[MACE-MPA-0 (machine-learned potential)] rock-salt InTe, +1.2% isotropic strain within the (111) plane: lowest optical phonon at the zone centre (negative if imaginary) = 62.98 cm⁻¹
[PET-MAD-S 1.6 (machine-learned potential)] cesium indium bismuth sulfide Cs2In2Bi2S (space group I4/mmm): lowest optical phonon at the zone centre (negative if imaginary) = 26.75 cm⁻¹
[HSE06+D3] AuSbS2 (space group Pm): lowest optical phonon at the zone centre (negative if imaginary) = 63.35 cm⁻¹
[HSE] magnesium yttrium sulfide MgY3S (space group Pm-3m): lowest optical phonon at the zone centre (negative if imaginary) = 101.6 cm⁻¹
[GGA-PBEsol] zinc aluminum gallium oxide Zn2AlGa3O8 (space group R-3m): lowest optical phonon at the zone centre (negative if imaginary) = 127.6 cm⁻¹, mean electronic relative permittivity = 4.046, long-wavelength refractive index (mean over directions) = 2.011, birefringence (extraordinary less ordinary index) = -0.021
[GGA-PBEsol] double perovskite Cs2AgAsCl6, fixed Cs2AgSbCl6 cell: lowest optical phonon at the zone centre (negative if imaginary) = 39.98 cm⁻¹, mean electronic relative permittivity = 4.864, long-wavelength refractive index (mean over directions) = 2.205, birefringence (extraordinary less ordinary index) = 0.000
[HSE] ruthenium germanide Ru5Ge (space group P2/m), uniaxially strained by +2% along [010], zero transverse strain: lowest optical phonon at the zone centre (negative if imaginary) = -39.88 cm⁻¹
[HISS] intermetallic BaEu4Cd (space group P4/mmm) (remark: doubtful: it relaxed to a cell whose proportions differ from the given one's by over 8%): lowest optical phonon at the zone centre (negative if imaginary) = 27.49 cm⁻¹
[rVV10] GaBr2I (space group P-1), under 2 GPa: lowest optical phonon at the zone centre (negative if imaginary) = 37.62 cm⁻¹
[r²SCAN] intermetallic La6InAgZn4 (space group I4/mmm), [001] axis strained uniaxially by -1.2%: lowest optical phonon at the zone centre (negative if imaginary) = 25.76 cm⁻¹
[rev-vdW-DF2] CsRbCd2P2 (space group P4mm): lowest optical phonon at the zone centre (negative if imaginary) = 61.19 cm⁻¹
[GGA-PBEsol] In3AlSb2As2 (space group R3m), -1.2% isotropic strain within the (0001) plane: lowest optical phonon at the zone centre (negative if imaginary) = 26.85 cm⁻¹
[HSE] Cs2K2Mg4SbP3 (space group I4mm): lowest optical phonon at the zone centre (negative if imaginary) = 45.89 cm⁻¹
[GGA-PBEsol] Ti2TaMo3 (space group P4mm): lowest optical phonon at the zone centre (negative if imaginary) = 44.21 cm⁻¹
[HSE] ordered Al0.5In0.5Sc (space group Pmmm): lowest optical phonon at the zone centre (negative if imaginary) = 131.1 cm⁻¹
[GGA-PBEsol] Ba4SbBiO (space group I4mm): lowest optical phonon at the zone centre (negative if imaginary) = 45.37 cm⁻¹, mean lattice thermal conductivity at 300 K = 1.100 W/(m K), lattice thermal conductivity across the c axis at 300 K = 1.257 W/(m K), lattice thermal conductivity along the c axis at 300 K = 0.785 W/(m K), mean lattice thermal conductivity at 300 K with a single isotope of each element = 1.102 W/(m K)